DFT results

When rhombohedral NaSc₄Se₅ (No. 166) is calculated with r²SCAN+rVV10, the width of the hyperbolic range of photon energy is 0.00 eV, the chroma C* is 7, the lightness L* is 45, the redness a* is 2, the yellowness b* is -7 and the least plasma energy over polarisations is 1.39 eV.
We ran r²SCAN+rVV10 on hexagonal TlBiZr₂Cl₄ (No. 187) and found that its width of the hyperbolic range of photon energy is 0.40 eV, its chroma C* is 9, its lightness L* is 67, its redness a* is 0.00, its yellowness b* is -9 and its least plasma energy over polarisations is 0.31 eV.